Within DFT-r2SCAN, orthorhombic CaAlSi (space group Pnma) is found to have a formation energy of -0.41 eV/atom.